Task: estimate the DSH result for IrAsTe (P213).
Answer: theoretical band gap 1.45 eV

Task: estimate the DFT-HSE06 result for CdAl₂O₄ (cadmium aluminum oxide) (R3̄).
Answer: theoretical band gap 4.49 eV